Simulation summary

- CaAuAgSiGe in C2221, #20: PET-MAD-S 1.6 (machine-learned potential) cell volume V 391.7 Å³, number of formula units Z 4
- Ba2Sr3Mg4 in P-3m1, #164: DFT-r2SCAN unit cell volume (Z = 1) 373.5 Å³
- bismuth antimonide in R3m, #160: optB86b-vdW unit-cell volume (hexagonal axes, Z = 3) 199.8 Å³
- TaRh2Al3 in P4/mmm, #123: PET-OMat-S (machine-learned potential) cell volume V (Z = 1) 87.68 Å³
- MgZrGa2 in P4/mmm, #123: DFT-r2SCAN unit cell volume 71.32 Å³, number of formula units Z 1, volume per atom 17.83 Å³
- Th3P4-type La3Te4: r2SCAN+D4 volume of the conventional unit cell 905.5 Å³, number of atoms in the cell 28
- orthorhombic perovskite NaOsO3: BLYP unit cell volume 228.2 Å³, number of atoms in the cell 20, volume per atom 11.41 Å³
- MgZn3S4 in Pmm2, #25: DFT-PBE volume of the conventional unit cell 167.2 Å³, number of formula units Z 1
- Cs2TiF2Cl4 in C2/m, #12: DFT-r2SCAN unit cell volume (18 atoms) 517.9 Å³, volume per atom 28.77 Å³
- PtPdSi2 in Pmn21, #31: DFT-PBEsol cell volume V (Z = 2) 117.8 Å³
- alpha-quartz germania in P3121, #152: rigid-ion Morse (force field) unit cell volume 149.6 Å³, number of formula units Z 3
- NiZrGeAs in P4/nmm, #129: DFT-r2SCAN unit cell volume (8 atoms) 128.8 Å³
- Mn4Al9 in Fmm2: DFT-r2SCAN unit cell volume 1523 Å³, number of formula units Z 8
- ordered Ga0.6Al0.4Bi in I-4m2, #119: vdW-DF2 unit cell volume 734.1 Å³, number of atoms in the cell 20
- zirconium diselenide in Pca21, #29: PET-OMAD-S (machine-learned potential) unit cell volume (12 atoms) 269.4 Å³, volume per atom 22.45 Å³
- Ti8Fe8Co15 in F-43m, #216: DFT-r2SCAN unit cell volume 1557 Å³, number of formula units Z 4
- sulvanite copper niobium sulfide: HSEsol unit cell volume 163.8 Å³, number of atoms in the cell 8
- SnSbTe3 in P21/m, #11: r2SCAN+rVV10 unit cell volume (10 atoms) 324.0 Å³
- scandium oxybromide in Cmcm, #63: r2SCAN+rVV10 unit cell volume 254.5 Å³, number of atoms in the cell 12, volume per atom 21.21 Å³
- Ta2Nb2AsN3 in Pmm2, #25: HSEsol unit-cell volume 96.22 Å³, number of atoms in the cell 8
- BaBe2PAs in I4mm, #107: TM volume of the unit cell (Z = 2) 183.5 Å³, volume per atom 18.35 Å³
- CdAlAsSe in R3m, #160: DFT (LDA) conventional cell volume (hexagonal axes, 12 atoms) 294.9 Å³
- Li2Fe3(P2O7)2 in P21/c, #14: r2SCAN+U volume of the conventional unit cell 514.7 Å³, number of formula units Z 2
- CuNiMnO4 in Imma, #74: r2SCAN+U unit-cell volume (Z = 4) 284.8 Å³